{"formula": "GdMnO4", "sg": "I41/amd", "xc": "r2SCAN+U", "magnetic moment [μB per formula unit]": 0.00}